formula, space group, theory, result
Sr2Bi2S7 (strontium bismuth sulfide), "Imma, No. 74", DFT-PBEsol, cell volume V (44 atoms) 1136 Å³; volume per atom 25.81 Å³
Nb3Te2 (niobium telluride), "I4/mmm, No. 139", optB86b-vdW, cell volume V (Z = 2) 224.0 Å³
AlN, P63/mmc, rev-vdW-DF2, cell volume V (4 atoms) 61.83 Å³
Y16Bi15MnO48, P1, DFT (r2SCAN), cell volume V 1248 Å³; number of formula units Z 1
Zr2Nb2Tl2C3 (zirconium niobium thallium carbide), "P-3m1, No. 164", r²SCAN+rVV10, cell volume V 143.1 Å³; number of atoms in the cell 9
Na4SiO4, P-1, DFT (r2SCAN), cell volume V 227.2 Å³; number of formula units Z 2
InScNP, P3m1, PET-OMat-S (machine-learned potential), cell volume V (4 atoms) 79.21 Å³
SbOBr3, "C2/m, No. 12", rev-vdW-DF2, cell volume V (Z = 4) 524.8 Å³
ZnCoSi2O6, C2/c, r²SCAN+U, cell volume V 441.2 Å³; number of atoms in the cell 40
Cs2AgBiIBr5, "I4mm, No. 107", DFT-PBEsol, cell volume V 725.2 Å³; number of formula units Z 2
Gd3Ag4Ge4 (gadolinium silver germanide), "Immm, No. 71", PBE+U, cell volume V 460.0 Å³; number of formula units Z 2
LaZrNi2Ge2, P-3m1, DFT (r2SCAN), cell volume V (6 atoms) 110.3 Å³; volume per atom 18.38 Å³
Cu2GeSe3 (copper germanium selenide), "Cm, No. 8", DFT-PBEsol, cell volume V 515.9 Å³; number of atoms in the cell 24
Bi2Te3 (bismuth(III) telluride), "C2/m, No. 12", r²SCAN+rVV10, cell volume V (20 atoms) 692.8 Å³
Li3VSe2Te2, Cmm2, HISS, cell volume V (16 atoms) 522.9 Å³
rocksalt sodium bromide, "Fm-3m, No. 225", SCAN, cell volume V 206.5 Å³; number of atoms in the cell 8
ZnMoO4 (zinc molybdenum oxide), "C2/c, No. 15", HISS, cell volume V (Z = 4) 274.3 Å³
SrCd2 intermetallic, "P6/mmm, No. 191", r²SCAN+rVV10, cell volume V (Z = 1) 86.55 Å³; volume per atom 28.85 Å³
Rh2S3 (rhodium sesquisulfide), "Pbcn, No. 60", OFR2, cell volume V 311.4 Å³; number of formula units Z 4
K6AlO3 (potassium aluminum oxide), "P-1, No. 2", DFT (r2SCAN), cell volume V 723.4 Å³; number of formula units Z 2
Ti4PAsBi2, "P2/m, No. 10", DFT (r2SCAN), cell volume V 157.1 Å³; number of formula units Z 1; volume per atom 19.64 Å³
LaIrPdGe2 (lanthanum iridium palladium germanide), "P4/nmm, No. 129", DFT (r2SCAN), cell volume V (10 atoms) 191.7 Å³
SnGe4Si, "Cm, No. 8", SevenNet-0 (machine-learned potential), cell volume V (12 atoms) 299.7 Å³
delafossite AgScO2, "R-3m, No. 166", DFT (r2SCAN), cell volume V (hexagonal axes) 165.4 Å³; number of formula units Z 3; volume per atom 13.78 Å³
MgCaO2 (magnesium calcium oxide), "P3m1, No. 156", DFT-PBEsol, cell volume V (16 atoms) 233.7 Å³; volume per atom 14.61 Å³
LiCa intermetallic, "Pm-3m, No. 221", DFT (r2SCAN), cell volume V 64.30 Å³; number of formula units Z 1; volume per atom 32.15 Å³
L21 TiCo2Sn, -, DFT-PBEsol, cell volume V (16 atoms) 216.5 Å³; volume per atom 13.53 Å³
KZrPO5, "C2/c, No. 15", DFT-PBEsol, cell volume V (32 atoms) 437.6 Å³
HfTi3N4 (hafnium titanium nitride), "Pmmm, No. 47", DFT-PBEsol, cell volume V 79.18 Å³; number of formula units Z 1
Cr4CoIr3C2 (chromium cobalt iridium carbide), "Cm, No. 8", DFT-PBEsol, cell volume V (20 atoms) 216.5 Å³
Ge3SiO8, Cmmm, DFT (r2SCAN), cell volume V (24 atoms) 214.5 Å³
TiMn2Se6 (titanium manganese selenide), "P-3m1, No. 164", rev-vdW-DF2, cell volume V 183.7 Å³; number of formula units Z 1; volume per atom 20.41 Å³